DFT results

| Crystal | Symmetry | Theory | Result |
|---|---|---|---|
| ZnInAl | P2_1/m | r²SCAN | per-atom electron population of the occupied Al(3p) states 2.6; centre of gravity of the occupied Al 3p states with respect to the Fermi energy -4.01 eV |
| ordered Sn0.5Si0.5PO4 | C2/m | r²SCAN | per-atom electron population of the occupied P(3p) states 1.1; phosphorus 3p band centre (filled states only, valence band top at zero) -5.96 eV; per-atom electron population of the occupied O(2p) states 5.1; oxygen 2p band centre (filled states only, valence band top at zero) -3.54 eV |
| BaHgGeSe4 | Ama2 | r2SCAN+rVV10 | per-atom electron population of the occupied Ba(5p) states 6.0; barium 5p band centre (filled states only, valence band top at zero) -12.33 eV; per-atom electron population of the occupied Hg(5d) states 10; mercury 5d band centre (filled states only, valence band top at zero) -6.28 eV; per-atom electron population of the occupied Ge(4s) states 1.3; germanium 4s band centre (filled states only, valence band top at zero) -9.48 eV |
| K3Mg2ZnF9 | P-3m1 | r²SCAN | per-atom electron population of the occupied K(3p) states 6.0; potassium 3p band centre (filled states only, valence band top at zero) -9.87 eV; per-atom electron population of the occupied Zn(3d) states 10; zinc 3d band centre (filled states only, valence band top at zero) -2.38 eV; per-atom electron population of the occupied F(2p) states 5.8; fluorine 2p band centre (filled states only, valence band top at zero) -1.82 eV |
| Sc8Ga2Bi | C2/m | r²SCAN | per-atom electron population of the occupied Sc(3d) states 1.9; centre of gravity of the occupied Sc 3d states with respect to the Fermi energy -1.19 eV; per-atom electron population of the occupied Ga(4s) states 1.3; centre of gravity of the occupied Ga 4s states with respect to the Fermi energy -6.55 eV; per-atom electron population of the occupied Ga(4p) states 2.8; centre of gravity of the occupied Ga 4p states with respect to the Fermi energy -2.00 eV |
| FrReBr6 | C2/c | r2SCAN+rVV10 | per-atom electron population of the occupied Re(5d) states 5.1; centre of gravity of the occupied Re 5d states with respect to the Fermi energy -3.33 eV; per-atom electron population of the occupied Br(4p) states 5.3; centre of gravity of the occupied Br 4p states with respect to the Fermi energy -2.22 eV |
| Nb3WMn8 | P3m1 | r²SCAN | per-atom electron population of the occupied Nb(4d) states 4.4; centre of gravity of the occupied Nb 4d states with respect to the Fermi energy -2.08 eV; per-atom electron population of the occupied W(5d) states 5.1; centre of gravity of the occupied W 5d states with respect to the Fermi energy -2.14 eV; per-atom electron population of the occupied Mn(3d) states 5.7; centre of gravity of the occupied Mn 3d states with respect to the Fermi energy -2.89 eV |
| Sr6Ga5 | Immm | r²SCAN | per-atom electron population of the occupied Ga(4s) states 1.7; centre of gravity of the occupied Ga 4s states with respect to the Fermi energy -5.73 eV; per-atom electron population of the occupied Ga(4p) states 2.8; centre of gravity of the occupied Ga 4p states with respect to the Fermi energy -1.20 eV |